Calculations on La2NiO4 (I4/mmm) with r²SCAN+U yield a computed band gap of 1.73 eV. In experiments on it, the band gap is 4.0 eV (K2NiF4 type).
With HSE06, we obtain for Tl$_{3}$UGe$_{2}$Te$_{6}$ (C2/m) a computed band gap of 0.54 eV.
Calculations on InTiF$_{4}$ (C2/c) with HSE06 yield a computed band gap of 3.00 eV.
With BEEF-vdW, we obtain for TiNi$_{3}$ (Pmmn) a computed band gap of 0.00 eV.